First-principles data

According to r²SCAN+U, PbU3O8 [P-1] has a magnetic moment of 0.33 Bohr magnetons per atom.
At the DFT-HSE06 level, KS [Immm] shows a calculated smallest valence-to-conduction band gap at the same k-point of 2.976 eV.